With DFT-HSE06, we obtain for MgAg2SiTe4 (space group I-42m) (-0.5% uniaxial strain along [110]) an average strain perpendicular to the loading direction of 0.178 %.
Calculations on hcp cobalt (space group P6₃/mmc, No. 194) (-2.4% axial strain in the [1-100] direction) with DFT-PBEsol yield an average strain perpendicular to the loading direction of 0.753 %.